Simulation summary

CdZnGe2O6 (R3) / MACE-MPA-0 (machine-learned potential) / unit-cell volume (hexagonal axes): 334.2 Å³ / number of formula units Z: 3
bismuth fluoride (Pnma) / r²SCAN / volume of the unit cell: 222.4 Å³ / number of formula units Z: 4 / volume per atom: 13.90 Å³